First-principles data

Cu12La4Ba8O27 (C2/m) by HSE06 → largest unsigned sphere-projected magnetic moment among copper sites 0.68 μ_B
ScSi (010)/HgCdTe2 (100) [zincblende (110)] by r²SCAN+rVV10 with HSE06 band edges (remark: this method failed a lab check: a barrier's change between two metals on one substrate) → n-type Schottky barrier -0.07 eV, p-type Schottky barrier 0.50 eV
La3IrNSe (P21/m) by r²SCAN+rVV10 → mean Bader effective charge QB of La 1.60 e, mean Bader effective charge QB of Ir -1.77 e, mean Bader effective charge QB of N -1.65 e, mean Bader effective charge QB of Se -1.39 e
MnRbCs2F6 (I4/m) by r²SCAN+U → Rb quadrupolar coupling magnitude 7.69 MHz, max. NQR freq. (Rb) 3.84 MHz, EFG tensor eigenvalue Vzz for Mn -8.93 ×10²¹ V/m², manganese electric field gradient (EFG) asymmetry parameter 0.00, Mn quadrupolar coupling magnitude 71.3 MHz, max. NQR freq. (Mn) 21.4 MHz
VCrFeGe (F-43m) by r²SCAN + spin-orbit coupling → m_orb(V) for M ∥ a -0.008 μ_B, m_orb(Cr) for M ∥ a 0.007 μ_B, m_orb(Fe) for M ∥ a 0.022 μ_B
Al3Sr3N5 (P-1), 600 K by r2SCAN → frequency at 50% cumulative lattice thermal conductivity for 100 nm grains 65 cm⁻¹, frequency at 90% cumulative lattice thermal conductivity for 100 nm grains 395 cm⁻¹
mullite-type Al5O9B, 600 K by r2SCAN → phonon frequency below which 50% of the heat is carried 90 cm⁻¹, phonon frequency below which 90% of the heat is carried 367 cm⁻¹
Ti2Li2O5 (C2/m) by r2SCAN → 3d orbital population per Ti atom (occupied states) 2.0, centroid of the occupied Ti 3d PDOS (E_VBM = 0) -2.60 eV, 2p orbital population per O atom (occupied states) 5.0, centroid of the occupied O 2p PDOS (E_VBM = 0) -1.90 eV